Formula, Space group, Case, Theory, Result
RuSi1−xGex (x = 0.25), P213, random alloy, HSE06, "energy gap Eg from the VBM to the CB valley at k ≈ (0.3, 0.22, 0) 0.70 eV; energy gap Eg from the VBM to the CB valley at k ≈ (0.33, 0.1, 0) 0.72 eV"
MoSe0.5S1.5, P63/mmc, random alloy, HSE06, band gap from the valence band maximum to the conduction band edge at K 1.50 eV
ZrGexSi1−xO4 (x = 0.75), I41/a, random alloy, HSE06, "energy gap Eg from the VBM to the CB valley at k ≈ (0.39, 0.39, 0.89) 6.03 eV; energy gap Eg from the VBM to the CB valley at k ≈ (0, 0, 0.64) 6.14 eV"
TixHf1−xO2 (x = 0.95), Pbca, random alloy, HSE06, "energy gap Eg from the VBM to the CB valley at k ≈ (0.32, 0.04, 0) 4.06 eV"
ScNbxTa1−xO4 (x = 0.35), P2/c, random alloy, HSE06, "energy gap Eg from the VBM to the CB valley at k ≈ (0.44, 0, 0.47) 5.48 eV; energy gap Eg from the VBM to the CB valley at k ≈ (0.33, 0, 0.37) 5.51 eV; energy gap Eg from the VBM to the CB valley at k ≈ (0.49, 0.5, 0.25) 5.55 eV; energy gap Eg from the VBM to the CB valley at k ≈ (0, 0.5, 0.33) 5.57 eV; energy gap Eg from the VBM to the CB valley at k ≈ (0.07, 0, −0.35) 5.63 eV; energy gap Eg from the VBM to the CB valley at k ≈ (0.37, 0, 0.05) 5.65 eV"
GaP1−xAsx (x = 0.107), P63mc, random alloy, HSE06, "energy gap Eg from the VBM to the CB valley at k ≈ (0.45, 0, 0.33) 2.16 eV; band gap from the valence band maximum to the conduction band edge at M 2.17 eV"
Cu2SiSe0.312S2.688, Cc, random alloy, HSE06, "band gap to the lowest conduction band at (0, 1, 0) on the Brillouin zone boundary 2.58 eV; energy gap Eg from the VBM to the CB valley at k ≈ (0.6, 0, −0.59) 2.62 eV; band gap to the lowest conduction band at (0.5, 0.5, −0.5) on the Brillouin zone boundary 2.63 eV"
In0.104Ga0.896Se, P63/mmc, random alloy, HSE06, band gap from the valence band maximum to the conduction band edge at M 1.90 eV; band gap from the valence band maximum to the conduction band edge at K 2.15 eV
InxAl1−xSb (x = 0.111), F-43m, random alloy, HSE06, "energy gap Eg from the VBM to the CB valley at k ≈ (0.39, 0.39, 0.39) 1.83 eV; energy separation between the VBM and the lowest conduction band at the L point 1.84 eV"
CdGe(As1−xPx)2 (x = 0.75), I-42d, random alloy, HSE06, "band gap to the lowest conduction band at (0.5, 0.5, 0) on the Brillouin zone boundary 1.78 eV"